With r²SCAN+rVV10, we obtain for the (10-11) Ba2H3I surface in P-3m1 an E_vac − E_VBM of 4.5 eV. Calculations on the (11-20) La3BeVS7 surface in P6_3 (terminated by La over LaS2, from the bulk band edges) with HSE06 yield an E_vac − E_VBM of 4.5 eV. With r²SCAN+rVV10, we obtain for the (001) surface of Ca3MgTe4 in P4/mmm (ending in CaTe over MgTe, from the bulk band edges) an E_vac − E_VBM of 4.3 eV. With r2SCAN, we obtain for the (110) surface of MgP2O6 in C2/c (ending in O over P, from the bulk band edges) an E_vac − E_VBM of 10.6 eV. With HSE06, we obtain for the (100) MgP2 surface in P4_32_12 (terminated by 2 P over Mg, from the bulk band edges) an E_vac − E_VBM of 5.8 eV. Calculations on the (110) surface of CdSiSb2 in I-42d (9.0 Å film) with HSE06 yield an E_vac − E_VBM of 5.0 eV. With r2SCAN, we obtain for the (110) La3GaO6 surface in Cmc2_1 (terminated by O over La, O and Ga, from the bulk band edges) an E_vac − E_VBM of 5.1 eV. Calculations on the (101) Sr2MgRhO6 surface in I4/m (terminated by a half layer of Mg over O, from the bulk band edges) with HSE06 yield an E_vac − E_VBM of 5.0 eV. Calculations on the (010) laurionite-type SrHOI surface (4.2 Å thin film) with PBEsol+D3(BJ) yield an E_vac − E_VBM of 5.9 eV. With r²SCAN+rVV10, we obtain for the (11-1) surface of copper hydroxyfluoride (Cu(OH)F) in P2_1/c (terminated by F over Cu, from the bulk band edges) an E_vac − E_VBM of 6.7 eV. Calculations on the (010) V2Te2O7F2 surface in P-1 (terminated by O over F, from the bulk band edges) with r²SCAN+U+rVV10 yield an E_vac − E_VBM of 6.6 eV. Calculations on the (010) surface of lanthanum sulfide (La2S3) in C2/m (12.6 Å thin film) with HISS yield an E_vac − E_VBM of 5.9 eV. With r2SCAN, we obtain for the (100) surface of CuB2S4O16 in P-1 (ending in O over O, from the bulk band edges) an E_vac − E_VBM of 8.9 eV. Calculations on the (102) surface of chalcopyrite CuGaSe2 in I-42d (ending in CuGaSe2 over CuGaSe2, from the bulk band edges) with HSE06 yield an E_vac − E_VBM of 5.6 eV. Calculations on the (001) surface of cadmium gallate (CdGa2O4) in Pnma with r2SCAN yield an E_vac − E_VBM of 6.5 eV. With HSE06, we obtain for the (001) SrV2O5 surface in Pmmn (terminated by 2 O over Sr, from the bulk band edges) an E_vac − E_VBM of 5.5 eV. Calculations on the (100) surface of pyrite-type MgTe2 in Pa-3 with r2SCAN yield an E_vac − E_VBM of 5.3 eV. With r2SCAN, we obtain for the (100) ZrTaN3 surface in Pnma an E_vac − E_VBM of 5.7 eV. Calculations on the (110) wurtz-stannite AgCd2GaS4 surface with r2SCAN yield an E_vac − E_VBM of 6.0 eV. With HSE06, we obtain for the (10-11) CaMn2As2 surface in P-3m1 (terminated by Mn over As, from the bulk band edges) an E_vac − E_VBM of 3.6 eV. Calculations on the (001) RbSb2 surface in C2/m (terminated by Sb over Rb, from the bulk band edges) with HSE06 yield an E_vac − E_VBM of 3.6 eV. Calculations on the (010) surface of CaPbO3 in Pnma (ending in CaO over O, from the bulk band edges) with r2SCAN yield an E_vac − E_VBM of 5.3 eV. Calculations on the (21-30) RbSnP surface in P6_3mc with r²SCAN+rVV10 yield an E_vac − E_VBM of 2.9 eV. In experiments on TiO2 (anatase, I41/amd), the surface ionisation energy is 7.3 eV (valence band maximum relative to vacuum). With r2SCAN, we obtain for the (010) surface of brookite (titanium dioxide) (terminated by O over Ti, from the bulk band edges) an E_vac − E_VBM of 8.0 eV. With PBEsol+D3, we obtain for a (110)-oriented slab of Ba2AuP (~8 Å thick, indexed on the ordered crystal's axes) an E_vac − E_VBM of 3.0 eV. With r²SCAN+rVV10, we obtain for the (31-1) surface of Sr4SeS3 in C2/m (ending in Sr4SeS3 over Sr4SeS3, from the bulk band edges) an E_vac − E_VBM of 4.8 eV. With r2SCAN, we obtain for the (001) layered perovskite lanthanum dititanate surface in P2_1 an E_vac − E_VBM of 6.7 eV. Calculations on the (001) Sr5Bi2Sb2 surface in Cmce with r2SCAN yield an E_vac − E_VBM of 2.8 eV. With r²SCAN+rVV10, we obtain for the (100) CsGe2Cl5 surface in Pmn2_1 an E_vac − E_VBM of 6.3 eV. With r2SCAN, we obtain for the (10-14) ScAl(BO3)2 surface in R-3 (terminated by O over O and B, from the bulk band edges) an E_vac − E_VBM of 7.9 eV. Calculations on the (100) surface of GaAlSb2 in Pmn21 (13.0 Å film) with HSE06 yield an E_vac − E_VBM of 5.1 eV. Calculations on the (10-12) CaZn2As2 surface in P-3m1 (terminated by a half layer of Ca over Zn, from the bulk band edges) with r2SCAN yield an E_vac − E_VBM of 3.4 eV.